Calculated properties

BN (space group F-43m)
functional: PET-MAD-S 1.6 (machine-learned potential)
volume of the conventional unit cell (8 atoms): 46.85 Å³